Computed values

Compound	Space group	Theory	Remark	Result
NaTi6Mn2O13	R-3	PBE+U	another spin order may be lower	magnetic moment 12.96 μB/formula unit
RuLaSr₂O₆	P2₁/c	DFT-r2SCAN	-	net magnetic moment 0.00 μB/formula unit
paraelectric barium aluminate	-	DFT-r2SCAN	-	net magnetic moment per f.u. 0.00 μB
Ca2ScTaO6	P21/m	DFT-r2SCAN	-	magnetic moment 0.00 μB per formula unit
Rb3NpF6	P21/c	r2SCAN+U	-	net magnetisation 4.0 μB per formula unit
RuPb₁₄KO₁₆	P4mm	r2SCAN+rVV10	the magnetic order is undecided	magnetic moment 3.00 μB/formula unit
VCoO₃	P1̄	r2SCAN+U	-	total spin moment per formula unit 0.00 μB
Mg₂Y₂BaC₃	R3̄m	DFT-r2SCAN	the magnetic order is undecided	total spin moment per formula unit 1.09 μB